DFT results

hexagonal ordered Si0.5Sn0.5 (space group P63mc); LDA; volume of the unit cell: 310.2 Å³; number of atoms in the cell: 12; volume per atom: 25.85 Å³
Heusler Rh2CuSn (space group Fm-3m); SCAN; unit cell volume: 229.9 Å³; number of formula units Z: 4; volume per atom: 14.37 Å³
NaPuO2(CO3) (space group P63/mmc); r²SCAN+U; unit cell volume: 204.0 Å³; number of formula units Z: 2
trigonal KAsTeO6 (space group P312); r²SCAN+rVV10; cell volume (9 atoms): 129.2 Å³; volume per atom: 14.36 Å³
cubic Mg(CN)2 (space group P-43m); r2SCAN; cell volume V: 237.5 Å³; number of atoms in the cell: 10; volume per atom: 23.75 Å³
monoclinic ordered Hg0.75Zn0.25Se0.25S0.5Te0.25 (space group Cm); PET-OMAD-S (machine-learned potential); unit cell volume (16 atoms): 425.7 Å³
tetragonal CaTiN2 (space group I-42d); HSEsol; volume of the unit cell (16 atoms): 222.4 Å³
monoclinic ZnCd2C3N6 (space group C2/m); r²SCAN+D3(BJ)-ATM; volume of the conventional unit cell (Z = 2): 292.3 Å³
KIn3As2Se2 (space group P-4m2); LDA; volume of the conventional unit cell: 245.4 Å³; number of atoms in the cell: 8
hexagonal GaP (space group P63/mmc); PBE+D4; volume of the unit cell: 66.90 Å³; number of atoms in the cell: 4; volume per atom: 16.72 Å³
Ir3Ge7-type Mo3Sb7; LDA; unit-cell volume: 852.0 Å³; number of formula units Z: 4; volume per atom: 21.30 Å³
BiAl(BO3)2 (space group C2); HSEsol; unit cell volume (Z = 2): 274.4 Å³; volume per atom: 13.72 Å³
orthorhombic I (space group Cmce); r²SCAN0; unit-cell volume: 358.0 Å³; number of atoms in the cell: 8
monoclinic Sc3InSe4 (space group Pm); r²SCAN+rVV10; cell volume V (80 atoms): 1852 Å³
B3 BeS; PET-OMat-S (machine-learned potential); cell volume V: 116.0 Å³; number of atoms in the cell: 8
auricupride (Cu3Au); PBEsol; conventional cell volume: 51.21 Å³; number of atoms in the cell: 4; volume per atom: 12.80 Å³
orthorhombic ordered Hf0.5Ti0.5GeSi (space group F222); rev-vdW-DF2; cell volume: 386.4 Å³; number of atoms in the cell: 24
orthorhombic CaZnIn2N2 (space group Imma); GAM; cell volume (Z = 4): 430.2 Å³
orthorhombic Zr2NbCN2 (space group Immm); PET-MAD-S 1.6 (machine-learned potential); volume of the conventional unit cell (Z = 2): 143.7 Å³
LiRh2Sn (space group Fm-3m); PBEsol; unit cell volume (Z = 4): 228.6 Å³
monoclinic La2Co2In2C (space group C2/m); r2SCAN; unit cell volume: 292.9 Å³; number of formula units Z: 2
tetragonal Nb3Pd2 (space group I4/mmm); r2SCAN; volume of the unit cell: 165.2 Å³; number of atoms in the cell: 10; volume per atom: 16.52 Å³
tetragonal HfWCu (space group P4/nmm); PET-MAD-S 1.6 (machine-learned potential); unit cell volume: 97.03 Å³; number of formula units Z: 2
tetragonal BeCd4S5 (space group I-4); MACE-MPA-0 (machine-learned potential); volume of the conventional unit cell: 463.6 Å³; number of atoms in the cell: 20